Simulation summary

ordered In0.5Al0.5BN2 (#156) / DFT-r2SCAN / volume of the conventional unit cell: 74.50 Å³ / number of atoms in the cell: 8
α-titanium aluminium carbide 312 / rVV10 / cell volume V: 154.6 Å³ / number of formula units Z: 2 / volume per atom: 12.88 Å³
LiN (#166) / DFT-r2SCAN / volume of the conventional unit cell (hexagonal axes): 265.0 Å³ / number of atoms in the cell: 24 / volume per atom: 11.04 Å³
La8Y2Sb2SeS3 (#12) / DFT-r2SCAN / conventional cell volume: 976.4 Å³ / number of formula units Z: 2
Ba5Si2N6 (C2/m) / DFT-r2SCAN / cell volume V (Z = 4): 989.6 Å³ / volume per atom: 19.03 Å³
Y2NS (#194) / DFT-r2SCAN / unit cell volume: 142.9 Å³ / number of formula units Z: 2 / volume per atom: 17.86 Å³
Ca2Cd3Se4Te (#8) / optB88-vdW / unit-cell volume: 524.1 Å³ / number of atoms in the cell: 20
Mg2AgAlS4 (Aem2) / SOGGA11 / unit cell volume: 725.4 Å³ / number of formula units Z: 4
ordered CuAlSe0.5S1.5 (#5) / DFT-PBEsol / cell volume V (16 atoms): 300.7 Å³
PdZrCl8 (#3) / HSE06+D3 / cell volume: 251.5 Å³ / number of formula units Z: 1
TaMn2Ga (#123) / DFT (LDA) / volume of the unit cell (4 atoms): 50.72 Å³ / volume per atom: 12.68 Å³
cubic calcium zirconium hexafluoride / r2SCAN+rVV10+SOC / unit-cell volume: 616.0 Å³ / number of formula units Z: 4 / volume per atom: 19.25 Å³